DFT results

According to the study of doping limits (r2SCAN, against HSE06's band edges), wolframite-type scandium tantalate has an n-type doping limit (E_CBM − E_F) of 0.71 eV and a p-type doping limit above the VBM of 2.07 eV. According to r2SCAN meta-GGA, ScPb₂TaO₆ (P2₁/c, no. 14) has a V/N of 13.3 A^3/atom. At the r2SCAN meta-GGA level, Co3InSn5 (P6/mmm) shows an ε″ (interband, 0.5 eV) of 101, an ε″ (interband, 0.75 eV) of 56, an ε″ (interband, 1 eV) of 45, an ε″ (interband, 1.25 eV) of 41, an ε″ (interband, 1.5 eV) of 38 and an ε″ (interband, 2 eV) of 29. At the r2SCAN meta-GGA level, HfRh2 (Pnma) shows a distance between the nearest hafnium and rhodium atoms of 2.66 Å. At the r2SCAN + SOC level, holes in chalcopyrite silver gallium telluride (remark: The undoped crystal's own electrons and holes change the coefficient by 10 μV/K or more up to 10¹⁸ per cm³ at 900 K, and the second set's often at heavier doping and lower temperature too. Those values hang on the gap, and on giving electrons and holes the same relaxation time. r2SCAN usually makes a gap too narrow. HSE06 gives these bands a gap of 1.05 eV) shows a Seebeck coefficient (1e+18 cm⁻³ doping, 900 K) of 329 μV K⁻¹, a Seebeck coefficient (1e+19 cm⁻³ doping, 900 K) of 397 μV K⁻¹, a Seebeck coefficient (1e+20 cm⁻³ doping, 900 K) of 221 μV K⁻¹ and a Seebeck coefficient (1e+21 cm⁻³ doping, 900 K) of 88 μV K⁻¹. According to r2SCAN meta-GGA, the (10-1) surface of Ti5MoN6 (C2/m) has a surface formation energy of 1.38 J m-2. At the r2SCAN meta-GGA level, a neutral Pd-on-Sn antisite (site 2 of 2) in Pd12Sn3Bi (P4/mmm) (32-atom cell) shows a mean outward relaxation of the nearest neighbours around the defect of -0.004 Å and a largest host-atom relaxation distance of 0.090 Å. At the PBEsol0 level, substitutional Ag on the Ga site (Ag(Ga)) (site 1 of 3) in Ga₇Te₁₀ (R32, no. 155) (1 in 14) shows a calculated widest band gap in the vicinity of the Fermi level of 0.971 eV, a net spin magnetic moment per cell of 0.000 μ_B and a highest spin magnetic moment among all atomic sites of 0.191 μ_B.